According to r2SCAN, Y2AlGe3 (Pnma) has a net magnetic moment per f.u. of 0.00 μB.

According to r2SCAN, YSc2Ge (I-4) has a net magnetic moment per f.u. of 2.8 μB.

According to r2SCAN, Y2Th3MoO12 (P4/nbm) has a net magnetic moment per f.u. of 0.00 μB.

According to r2SCAN, Hg3Al2Se6 (C2) has a net magnetic moment per f.u. of 0.00 μB.

At the r²SCAN+rVV10 level, MnSnSe3 (P2_1/m) shows a net magnetic moment per f.u. of 0.00 μB.

At the r2SCAN level, Ra2PaTiO6 (Fm-3m) shows a net magnetic moment per f.u. of 0.00 μB.

According to PBEsol, Al5Se8 (F-43m) has a net magnetic moment per f.u. of 0.00 μB.

According to r2SCAN, Co2Ta11Se8 (Pnnm) has a net magnetic moment per f.u. of 0.00 μB.